When Sn2Cu2As3Sb in No. 5 is calculated with DFT-LDA, the unit cell volume is 392.6 Å³, the number of formula units Z is 2 and the volume per atom is 24.54 Å³. We ran PBE+D3(BJ) on PtSnSe4 in No. 12 and found that its unit cell volume is 275.0 Å³ and its number of formula units Z is 2. We ran DFT (PBEsol) on BaNa4O3 in No. 187 and found that its unit cell volume (Z = 2) is 252.5 Å³. We ran vdW-DF-C09 on CsTlTaCl6 in P3m1 and found that its unit cell volume (Z = 1) is 240.9 Å³. When WMoS2Te2 in No. 187 is calculated with PBE+D3(BJ), the unit cell volume is 122.3 Å³ and the number of formula units Z is 1. We ran DFT-LDA on TiPtS2Te2 in P2/m (remark: doubtful: it relaxed to a cell whose proportions differ from the given one's by over 8%) and found that its unit cell volume (Z = 1) is 124.8 Å³. When MoTi in No. 74 is calculated with DFT (PBE), the unit cell volume (8 atoms) is 128.7 Å³. We ran r²SCAN+rVV10 on NbIn3S4 in No. 217 and found that its unit cell volume is 426.5 Å³ and its number of formula units Z is 2. When rock-salt strontium monotelluride in No. 225 is calculated with DFT-LDA, the unit cell volume is 277.9 Å³ and the number of formula units Z is 4. We ran DFT (PBEsol) on GaCdPd4 in No. 1 and found that its unit cell volume (6 atoms) is 91.28 Å³. We ran hybrid DFT (HSE06) on AlB2-type molybdenum diboride and found that its unit cell volume is 25.81 Å³ and its number of formula units Z is 1. We ran r²SCAN+D4 on tetragonal germanium monophosphide and found that its unit cell volume (4 atoms) is 70.52 Å³. When VMo2 in C2/m is calculated with hybrid DFT (HSE06), the unit cell volume is 174.5 Å³ and the number of atoms in the cell is 12. When Be2Li10O7 in No. 2 is calculated with DFT (PBE), the unit cell volume (Z = 1) is 158.8 Å³. We ran DFT (r2SCAN) on AlPdMg in No. 62 and found that its unit cell volume is 200.2 Å³ and its number of atoms in the cell is 12. We ran SevenNet-l3i5 (machine-learned potential) on AlCuAgPt in No. 47 and found that its unit cell volume is 59.03 Å³, its number of formula units Z is 1 and its volume per atom is 14.76 Å³. When Mo6GeSi in No. 200 is calculated with DFT (r2SCAN), the unit cell volume is 118.4 Å³ and the number of formula units Z is 1. We ran BEEF-vdW on PtRhWV in No. 47 and found that its unit cell volume is 58.75 Å³ and its number of formula units Z is 1. When Pt4SSeTe6 in Pm is calculated with rev-vdW-DF2, the unit cell volume is 287.9 Å³ and the number of atoms in the cell is 12. We ran DFT-LDA on AgSrBr6 in No. 2 and found that its unit cell volume (Z = 1) is 236.2 Å³. When Al3Ga2N3P2 in No. 160 is calculated with DFT (r2SCAN), the unit cell volume (hexagonal axes, Z = 3) is 426.2 Å³. We ran r²SCAN+rVV10 on SiAsTe3 in No. 148 and found that its unit cell volume (hexagonal axes, 30 atoms) is 891.9 Å³. We ran DFT (r2SCAN) on NbTiCN in No. 160 and found that its unit cell volume (hexagonal axes, Z = 3) is 125.4 Å³. When Sc2LiNaS4 in No. 123 is calculated with PET-OMAD-S (machine-learned potential), the unit cell volume is 141.9 Å³ and the number of atoms in the cell is 8. We ran vdW-DF2 on Mg2Cu in P4/mmm and found that its unit cell volume is 63.45 Å³ and its number of atoms in the cell is 3. When gold in No. 225 is calculated with MACE-MPA-0 (machine-learned potential), the unit cell volume (4 atoms) is 72.33 Å³. We ran SCAN on molybdenum dinitride in No. 187 and found that its unit cell volume is 28.32 Å³ and its number of formula units Z is 1. When ZrTi2Ga4 in I4/mmm is calculated with DFT (r2SCAN), the unit cell volume is 231.4 Å³ and the number of atoms in the cell is 14. We ran MACE-MPA-0 (machine-learned potential) on PbSn5La8 in No. 82 and found that its unit cell volume (28 atoms) is 943.9 Å³ and its volume per atom is 33.71 Å³. We ran DFT (PBEsol) on CoV4Ge3 in No. 162 and found that its unit cell volume (16 atoms) is 212.0 Å³ and its volume per atom is 13.25 Å³. When β-digallium triselenide is calculated with HSEsol, the unit cell volume (20 atoms) is 486.2 Å³. We ran PET-OMat-S (machine-learned potential) on AuIn2 in I4/mcm (remark: doubtful: it relaxed to a cell whose proportions differ from the given one's by over 8%) and found that its unit cell volume (Z = 4) is 283.7 Å³.